CsFeF4 in I41/a
functional: r²SCAN
net moment: 0.00 μB/formula unit

SnZrSrBaO6 in F-43m, cubic
functional: r²SCAN
total spin moment: 0.00 μB/formula unit

Ag5Ni4 in I4/mmm, tetragonal
functional: r²SCAN+rVV10
remark: another spin order may be lower
magnetic moment: 2.29 μB/formula unit

Fe4CaSb12 skutterudite
functional: AM05
net moment: 1.90 μB per formula unit